Calculated properties

Formula; Symmetry; Functional; Result
zinc tantalum oxide Zn3Ta2O8; Cmce; r2SCAN; unit cell volume (Z = 4) 630.0 Å³
CdTe; Cm; r2SCAN0; "unit cell volume 417.6 Å³; number of atoms in the cell 12; volume per atom 34.80 Å³"
Ag3SnF7; Cm; r2SCAN; unit cell volume (Z = 2) 314.2 Å³
LaRuSiO5; P-1; r2SCAN; unit cell volume (16 atoms) 196.5 Å³
zirconium germanide Zr2Ge; P4/nmm; HSE06; "unit cell volume 120.2 Å³; number of atoms in the cell 6"
intermetallic CoGaAl; Pnma; r2SCAN; "unit cell volume 176.2 Å³; number of formula units Z 4"
antiperovskite Fe3MnN; -; r2SCAN; "unit cell volume (Z = 1) 56.10 Å³; volume per atom 11.22 Å³"
titanium copper telluride Ti6CuTe2; P-62m; HSE06; unit cell volume (9 atoms) 156.3 Å³